Simulation summary

| Formula | Space group | Case | Functional | Result |
|---|---|---|---|---|
| Mg₄ZnS₂Se₃ | Imm2 | -1.5% (001) biaxial strain | r²SCAN | a-axis length 4.023 Å; unit-cell edge length b 20.13 Å; cell length c 5.884 Å; D_calc 3.232 g/cc; average nearest-neighbor distance 2.442 Å; minimum first-shell distance around Se 2.469 Å |
| Hf4Mn2In5 | P2/m | - | r²SCAN | In 5p orbital occupancy per atom 2.2; normalized first moment of the occupied In 5p projected density of states about E_F -3.07 eV |
| Cu₅Au₄ | I4/mmm | - | r²SCAN | unscreened Drude plasma energy 7.27 eV; lowest bare plasma energy over all polarisations 7.12 eV; −ε_1/ε_2 at 633 nm 1.1; solar absorptance at zero transmittance 22 %; visible transmittance T_vis at a film thickness of 10 nm 41 %; bandwidth of hyperbolic dispersion 0.00 eV |
| potassium dititanate | C2/m | - | r²SCAN+rVV10 | D_calc 3.05 g/cc; signed distance to the hull of all other phases (positive above) 12 meV per atom; cohesion energy 5.83 eV atom⁻¹ |
| MgAl2 | Fd-3m | - | r²SCAN | nearest-neighbour spacing d(Al–Al) 2.69 Å; minimum Mg–Al interatomic distance 3.16 Å |
| Ca2Co2Ge2N | C2/m | - | r²SCAN | Co 3d orbital occupancy per atom 7.8; normalized first moment of the occupied Co 3d projected density of states about E_F -2.49 eV; Ge 4s orbital occupancy per atom 1.6; normalized first moment of the occupied Ge 4s projected density of states about E_F -8.98 eV; Ge 4p orbital occupancy per atom 3.4; normalized first moment of the occupied Ge 4p projected density of states about E_F -2.96 eV |
| Be2Ge2AsP3 | C2 | - | r²SCAN | pressure coefficient of the highest-frequency mode 11.1 cm-1/GPa; Grueneisen coefficient of the highest-lying vibrational mode 1.64; minimum mode Grüneisen parameter γ_min (ω ≥ 50 cm-1) -0.5; bulk modulus (K) 87 GPa |
| MgMnTeO6 | P-31c | - | r²SCAN+U shifted to the HSE06 gap | long-wavelength refractive index 2.07; ε_∞ 4.29; index of refraction at 589 nm 2.14; zero-frequency electronic birefringence Δn(0) 0.180; birefringence at a wavelength of 589 nm 0.204; Abbe coefficient 22 |
| Ge2Se3S | Cm | - | r²SCAN+rVV10 and r²SCAN | frequency of the most intense Raman mode 248 cm⁻¹; percentage of the total Raman spectral area in the strongest line 40; scattering efficiency of the strongest Raman line 3700 ×10⁻⁹ per cm per sr; total Raman scattering efficiency 9200 ×10⁻⁹ per cm per sr; orientationally averaged clamped-ion permittivity 5.40 |
| SrMg2BiSb | P3m1 | - | HSE06 + SOC | a-axis electrical conductivity per relaxation time σ/τ of the undoped material at 600 K 0.0019 ×10¹⁸ per Ω m s; a-axis electrical conductivity per relaxation time σ/τ of the undoped material at 900 K 0.057 ×10¹⁸ per Ω m s; c-axis electrical conductivity per relaxation time σ/τ of the undoped material at 600 K 0.00066 ×10¹⁸ per Ω m s; c-axis electrical conductivity per relaxation time σ/τ of the undoped material at 900 K 0.022 ×10¹⁸ per Ω m s |
| HfAuIn | P63mc | - | r²SCAN | lowest energy change on exchanging the positions of two dissimilar atoms 1.02 eV |
| BaCa₂As₂ | P3̄m1 | - | r²SCAN+rVV10 | phonon cutoff frequency 242 cm⁻¹; ω_LO,max at Γ 242 cm⁻¹; average phonon frequency 136 cm⁻¹; T_D derived from the average phonon frequency 262 K; maximum phonon gap 0 cm⁻¹; zero-point vibrational energy 25.4 meV per atom |